| Crystal | Space group | System | Theory | Remark | Result |
|---|---|---|---|---|---|
| monoclinic IrCo<sub>5</sub>Al<sub>6</sub> | C2/m | Ni<sub>Co</sub> (site 1 of 3), 1 in 15 | DFT (PBEsol) | doubtful | net spin moment of the cell 0.850 μB |
| chalcopyrite AgAlS2 | I-42d | Hf substituting for Ag, 1 in 8 | WC | doubtful: the moment doesn't fit the electron count, so bands are partly filled on this k-mesh | net spin moment of the cell 2.807 μB; largest spin moment on one atom 1.461 μB |
| zinc-blende BeSe | F-43m | I substituting for Se, 6.25% I | HSE06 hybrid DFT | doubtful | net spin moment of the cell 0.250 μB; largest spin moment on one atom 0.009 μB |
| CuCo2As2O8 | P-1 | Ge substituting for As, 1 in 8 | r2SCAN+rVV10 | - | net spin moment of the cell 29 μB; largest spin moment on one atom 2.757 μB |
| α-boron | - | S<sub>B</sub> (7-fold site), 8.33% S | r2SCAN+SOC | - | net spin moment of the cell 0.999 μB; largest spin moment on one atom 0.388 μB; largest orbital moment on one atom, in size 0.000 μB |
| LuF3 | Pm-3m | Hf substituting for Lu, 1 in 8 | r2SCAN-L | doubtful | net spin moment of the cell 0.926 μB |
| trigonal In<sub>5</sub>GaSe<sub>4</sub>S<sub>2</sub> | P3m1 | P<sub>S</sub> (site 2 of 2), 1 in 6 | rVV10 | doubtful | net spin moment of the cell 0.250 μB; largest spin moment on one atom 0.076 μB |
| monoclinic Li<sub>3</sub>H<sub>3</sub>N<sub>2</sub> | Pm | N<sub>i</sub> (q = 0), 32-atom cell | r2SCAN meta-GGA | - | net spin moment of the cell 1 μB; largest spin moment on one atom 0.383 μB |
| hexagonal MgCdZnO<sub>3</sub> | P6<sub>3</sub>mc | V<sub>Cd</sub> (q = 0), 48-atom cell | DFT (PBEsol) | doubtful: the moment doesn't fit the electron count, so bands are partly filled on this k-mesh | net spin moment of the cell 1.696 μB; largest spin moment on one atom 0.355 μB |
| trigonal W<sub>3</sub>Se<sub>2</sub>Te<sub>4</sub> | P3m1 | As<sub>Se</sub> (site 2 of 2), 1 in 8 | BEEF-vdW | doubtful | net spin moment of the cell 0.245 μB; largest spin moment on one atom 0.037 μB |
| monoclinic AlNbO4 | C2/m | Zr substituting for Al, 1 in 6 | DFT (PBEsol) | doubtful | net spin moment of the cell 0.100 μB; largest spin moment on one atom 0.017 μB |
| rhombohedral MnB<sub>2</sub>GeO<sub>6</sub> | R-3 | V<sub>O</sub> (q = 0), 40-atom cell | r2SCAN meta-GGA | - | net spin moment of the cell 20 μB; largest spin moment on one atom 4.444 μB |
| Ga3NP2 | I-4m2 | neutral Ga interstitial, 30-atom cell | WC | doubtful: the moment doesn't fit the electron count, so bands are partly filled on this k-mesh | net spin moment of the cell 0.705 μB; largest spin moment on one atom 0.132 μB |
| tetragonal In<sub>3</sub>GaAs<sub>4</sub> | P-4m2 | As<sub>i</sub> (q = 0), 32-atom cell | DFT (PBEsol) | doubtful: the moment doesn't fit the electron count, so bands are partly filled on this k-mesh | net spin moment of the cell 0.704 μB; largest spin moment on one atom 0.116 μB |
| orthorhombic Pb<sub>2</sub>FeNbO<sub>6</sub> | Amm2 | V<sub>Pb</sub> (q = 0), 30-atom cell | HISS | not the ground state | net spin moment of the cell 13 μB; largest spin moment on one atom 3.937 μB |
| In3Al2NP4 | Cm | Fe substituting for Al (next to 4 P), 1 in 6 | r2SCAN meta-GGA | doubtful: the moment doesn't fit the electron count, so bands are partly filled on this k-mesh | net spin moment of the cell 4.877 μB; largest spin moment on one atom 3.567 μB |
| Bi2Si3O9 | P63/m | Ru substituting for Bi, 1 in 4 | optPBE-vdW | - | net spin moment of the cell 0.999 μB; largest spin moment on one atom 0.787 μB |
| tetragonal InGa<sub>5</sub>P<sub>6</sub> | P-4m2 | In<sub>P</sub> (q = 0) (site 1 of 3), 24-atom cell | DFT (PBEsol) | doubtful | net spin moment of the cell 0.329 μB; largest spin moment on one atom 0.060 μB |
| monoclinic Sr<sub>3</sub>IrO<sub>6</sub> | P2<sub>1</sub>/c | V<sub>O</sub> (q = 0) (site 1 of 3), 40-atom cell | r2SCAN meta-GGA | not the ground state | net spin moment of the cell 10 μB; largest spin moment on one atom 1.333 μB |
| hexagonal LaCuO<sub>2</sub> | P6<sub>3</sub>/mmc | Co<sub>Cu</sub>, 1 in 8 | r2SCAN meta-GGA | - | net spin moment of the cell 2 μB; largest spin moment on one atom 1.937 μB |
| rhombohedral VMn<sub>3</sub>Se<sub>6</sub> | R3 | Co<sub>Mn</sub> (site 2 of 3), 1 in 9 | HSE06 hybrid DFT | not the ground state | net spin moment of the cell 38.09 μB; largest spin moment on one atom 4.049 μB |
| Rb2AuCl | R-3m | S substituting for Cl, 1 in 7 | DFT (PBEsol) | - | net spin moment of the cell 0.999 μB |
| Ba2LaRuO6 | R-3 | yttrium substitutional on barium (Y_Ba), 1 in every 6 substituted | WC | not the ground state | net spin moment of the cell 8 μB; largest spin moment on one atom 1.755 μB |
| WMo2Se2Te4 | P-6m2 | Sb substituting for W, 1 in 4 | r2SCAN+rVV10 | doubtful | net spin moment of the cell 0.125 μB; largest spin moment on one atom 0.030 μB |